FeO in Fm-3m | DFT-PBE | volume of the conventional unit cell 80.11 Å³ | number of atoms in the cell 8
Sr3Pd2Sb4 in C2/m | r²SCAN+rVV10 | unit cell volume (Z = 2) 510.7 Å³ | volume per atom 28.37 Å³
monoclinic Sr₂ZrPbO₆ in Pm | r²SCANh | volume of the conventional unit cell 189.0 Å³ | number of formula units Z 1 | volume per atom 18.90 Å³
orthorhombic Ta₂NbCo₆Cu₃ in Immm | DFT-HSE06 | unit-cell volume (Z = 2) 290.5 Å³